Computed values

trigonal Cd5Se4S (#156)
functional: HSE06+D3
unit cell volume: 541.4 Å³
number of formula units Z: 2
volume per atom: 27.07 Å³

hexagonal KSr2AsCl2 (#187)
functional: MACE-MPA-0 (machine-learned potential)
unit cell volume (6 atoms): 193.3 Å³

orthorhombic ordered PdSi0.5Ge0.5 (#26)
functional: PET-OMat-S (machine-learned potential)
unit cell volume: 126.9 Å³
number of atoms in the cell: 8

orthorhombic B4P3N (#44)
functional: rVV10
unit cell volume (16 atoms): 238.6 Å³

rhombohedral NaCd4As3 (#166)
functional: r2SCAN
unit cell volume (hexagonal axes, Z = 3): 589.4 Å³

cubic LiNbRuGe (#216)
functional: HSE06
unit cell volume (Z = 4): 221.9 Å³
volume per atom: 13.87 Å³

trigonal Pd2AgSn2 (#164)
functional: PET-OMAD-S (machine-learned potential)
unit cell volume (5 atoms): 96.07 Å³
volume per atom: 19.21 Å³

monoclinic Si4GeC3 (#8)
functional: PET-MAD-S 1.6 (machine-learned potential)
unit cell volume: 204.0 Å³
number of atoms in the cell: 16
volume per atom: 12.75 Å³

orthorhombic YNbO4 (#44)
functional: PBE
unit cell volume: 266.3 Å³
number of formula units Z: 2
volume per atom: 22.19 Å³

beta-tin-type InSb (#119)
functional: PBEsol
unit cell volume (4 atoms): 106.8 Å³

trigonal NaTlCu2Te2 (#164)
functional: WC
unit cell volume: 150.4 Å³
number of formula units Z: 1
volume per atom: 25.07 Å³

NaPbBi (P-6m2)
functional: r2SCAN+rVV10
unit cell volume: 89.61 Å³
number of atoms in the cell: 3